Simulation summary

cubic O2Si (Ia-3d, No. 230) by r2SCAN → ρ 2.30 g/cm3, ΔE vs. competing phases 14 meV atom⁻¹, cohesive energy Ec 6.46 eV per atom [experimental value: O2Si (amorphous, fused quartz): density 2200 kg/m³ (298 K); O2Si (phase not stated): cohesive energy 1864.9 kJ/mol, or 6.4428 eV per atom (standard enthalpy of atomization)]
trigonal zirconium silicide (Zr10Si7) (P-31m, No. 162), (10-10) slab, top layer 2 Si, then 2 Zr by r2SCAN → work function φ 4.43 eV
monoclinic bismuth titanium oxide (Bi2Ti4O11) (C2/c, No. 15), (100) slab, top layer a half-occupied layer of BiO, then a half-occupied layer of O, a half-occupied layer of O, a half-occupied layer of BiO and Ti, from the bulk band edges by r2SCAN → conduction band minimum below the vacuum level 3.84 eV
BaAlAs2 (Immm) by r2SCAN+rVV10 → interband contribution to ε2 at 0.5 eV 20, interband contribution to ε2 at 0.75 eV 9.1, interband contribution to ε2 at 1 eV 8.7, interband contribution to ε2 at 1.25 eV 5.3, interband contribution to ε2 at 1.5 eV 3.1, interband contribution to ε2 at 2 eV 5.4
hexagonal copper silicide (Cu2Si) (P-62m, No. 189) by MACE-MPA-0 (machine-learned potential) → lowest zone-centre optic mode frequency (negative when imaginary) 78.74 cm⁻¹
rhombohedral yttrium indium oxide (Y3InO6) (R-3, No. 148), oxygen vacancy defect, 18f (0.03, 0.21, 0.4) by r2SCAN with HSE06 band edges (remark: further charges may be stable) → full width at half maximum of the emission band at room temperature for hole capture at charge +1 0.64 eV
monoclinic Fe-Ni-Au compound Fe2Ni6Au (C2/m, No. 12) by r2SCAN + SOC → orbital moment μL of Au for b-axis magnetisation 0.034 μB
rock-salt NdTe (100) on cubic SrO (100) by r2SCAN+rVV10 (remark: this method failed a lab check: work of separation) → separation work 0.60 J m-2
cubic Hf-Rh-Pd-Zn compound HfRhPdZn (F-43m, No. 216) by r2SCAN → wavelength at the reflectance minimum 550 nm, reflectance at the dip 33 %
3R-AgFeO2(01-12) slab, top layer O, then AgFe by r2SCAN+U → surface energy per unit area 0.76 J m-2
tetragonal Hf-Pd-Pt compound HfPdPt (I4mm, No. 107) by r2SCAN → formation energy per atom -1.00 eV per atom
cubic SrCl2 (110) on cubic BaSnO3 (100), lattice match 3 by r2SCAN+rVV10 → separation work 1.16 J m-2, minimum atom–atom distance between film and substrate 2.47 Å, interface dipole potential step ΔV 0.335 eV
tetragonal ZrH2 (101) on chalcopyrite-type CuPN2 (100) by r2SCAN+rVV10 → minimum atom–atom distance between film and substrate 1.61 Å
tetragonal iron rubidium potassium selenide (Fe4RbKSe4) (P4/nmm, No. 129), superlattice with a 2 + 2 repeat by r2SCAN (remark: doubtful: it includes the strain energy of another functional's geometry) → formation energy per atom -0.63 eV per atom
Ni3Cu (P4/mmm), (100) surface, ending in half a plane of Ni over NiCu by r2SCAN → tensile surface stress τ averaged over in-plane directions 2.0 N/m
tetragonal Nb-Au-In compound Nb2AuIn (I4/mmm, No. 139) by r2SCAN → absorption cross section per unit volume of a small sphere in water from 400 to 700 nm 12 μm²/μm³, absorption cross section per unit volume of a small sphere in water from 700 to 1350 nm 5.9 μm²/μm³
brannerite-type MgO6V2 (C2/m, No. 12), T/K = 600 by r2SCAN+rVV10 → upper cut-off frequency enclosing 50% of the integrated spectral thermal conductivity κ(ω) for 100 nm grains 129 cm⁻¹, upper cut-off frequency enclosing 90% of the integrated spectral thermal conductivity κ(ω) for 100 nm grains 741 cm⁻¹
rhombohedral LiO8 (R-3m, No. 166) by r2SCAN+rVV10 → CIELAB lightness L* 33, CIELAB a* -3, CIELAB yellow-blue coordinate b* -18, colour coordinate C* (CIELAB) 18
tetragonal chromium hafnium fluoride (CrHfF6) (I4/mmm, No. 139), opposite spins on successive (001) layers by SCAN+rVV10 → maximum atom-resolved spin moment 3.754 μB
MnVP2O8F2 (P-1), neutral Mn-on-P antisite, 28-atom cell by r2SCAN → avg. 1NN radial relaxation around the defect (+ outward, − inward) 0.131 Å, maximum change in position of a host atom 0.201 Å
Ca4GaBi (C2/c) by r2SCAN → resistivity–mean free path product along the worst axis 320 ×10⁻¹⁶ Ω m², spin polarization of the current 2 %
Pr8C8Cl5 (P21/c) by r2SCAN → Pr 5d PDOS at EF (states/eV/Pr atom) 0.42, C 2p PDOS at EF (states/eV/C atom) 0.19, Cl 3p PDOS at EF (states/eV/Cl atom) 0.023
cubic In6O9PtSi2 (Fm-3m, No. 225), mobile holes (h⁺) by HSE06 + SOC → thermopower at 900 K for a doping level of 1e+18 cm⁻³ 808 uV/K, thermopower at 900 K for a doping level of 1e+19 cm⁻³ 609 uV/K, thermopower at 900 K for a doping level of 1e+20 cm⁻³ 411 uV/K, thermopower at 900 K for a doping level of 1e+21 cm⁻³ 211 uV/K
triclinic MnNaO8S2 (P-1, No. 2) by HSE06 → theoretical Eg 2.71 eV
LiTaO3 (Pnma), F on O's site, site 4c at 0.39 0.25 0.69, in the growth that favours it most by r2SCAN with HSE06 band edges (remark: further charges may be stable) → formation energy (EF = Eg/2) -0.85 eV
K2PdF3Cl (Amm2) by r2SCAN (remark: doubtful) → electron effective mass 1.69 m_0
tetragonal La-In-Sn compound La5In2Sn (I4/mcm, No. 140) by r2SCAN → total spin mag. moment incl. SO coupling 0.36 μB per formula unit
monoclinic BCoF5 (C2/c, No. 15) by r2SCAN+U → energy offset ΔE to the next same-spin valence band 0.00 eV
ZnIn6Bi (C2/m) by r2SCAN → atomic volume 26.1 Å³/atom
monoclinic cobalt chromium selenide (CoCr2Se4) (C2/m, No. 12) by r2SCAN+DMFT at 600 K with no U on the anions and a fixed double counting (remark: as a metal, which may be false) → DMFT luminous transmittance of a 10 nm thick metallic film 35 %, energy gap of the paramagnetic phase in the DMFT optical-response calculation 0.0 eV, DMFT optical spectral weight below 0.5 eV relative to band theory 55 %, α(5000 nm) from DMFT 17.4 per μm, DMFT reflectance at 5000 nm 75 %, solar-weighted absorptance of a smooth, flat surface from dynamical mean-field theory 56 %
fluorite-type HgF2 (100) on tetragonal SnF4 (001) by r2SCAN+rVV10 → separation work 0.648 J m-2, minimum atom–atom distance between film and substrate 2.66 Å, interface dipole potential step ΔV -0.201 eV
Pt4S2Se3Te3, antimony replacing tellurium (site 1 of 3) in a sheet, 1 out of 6 by r2SCAN+D3(BJ) → a-axis length 3.755 Å, unit cell dimension b 6.525 Å, out-of-plane distance between the outermost atoms 8.156 Å, doped-site bond distance d_avg, averaged over the 3 nearest neighbours 2.651 Å, change in the in-plane area per atom -0.236 %